Simulation summary

- Ta2Fe3Rh in P6_3/mmc, #194: r2SCAN meta-GGA permittivity at 633 nm (ε1) -2.6, permittivity at 633 nm (ε2) 30
- BaPdPtIn5 in Imm2: r2SCAN meta-GGA permittivity at 633 nm (ε1) -11, permittivity at 633 nm (ε2) 19
- NbO2 (niobium dioxide) in P2/c, #13: r2SCAN meta-GGA permittivity at 633 nm (ε1) -1.2, permittivity at 633 nm (ε2) 5.9
- MgVRhIr in F-43m, #216: r2SCAN meta-GGA permittivity at 633 nm (ε1) 3.6, permittivity at 633 nm (ε2) 25
- Y3RhPd2In2Sn in Amm2, #38: r2SCAN meta-GGA permittivity at 633 nm (ε1) 5.0, permittivity at 633 nm (ε2) 17
- Ti6Co2N in P2_1/c, #14: r2SCAN meta-GGA permittivity at 633 nm (ε1) 6.2, permittivity at 633 nm (ε2) 24
- ThSbTe in P4/nmm: r²SCAN+rVV10 permittivity at 633 nm (ε1) 9.1, permittivity at 633 nm (ε2) 5.7
- SrMn4F12 in Im-3m, #229: r²SCAN+U permittivity at 633 nm (ε1) -0.29, permittivity at 633 nm (ε2) 0.23
- LaYInAl in P4mm: r2SCAN meta-GGA permittivity at 633 nm (ε1) -4.9, permittivity at 633 nm (ε2) 27
- Mg4Au3Ga in P4/mmm, #123: r2SCAN meta-GGA permittivity at 633 nm (ε1) -29, permittivity at 633 nm (ε2) 11
- ScNi5P in P4/mmm, #123: r2SCAN meta-GGA permittivity at 633 nm (ε1) -5.7, permittivity at 633 nm (ε2) 32
- ScZrFeCu in F-43m: r2SCAN meta-GGA permittivity at 633 nm (ε1) -4.3, permittivity at 633 nm (ε2) 15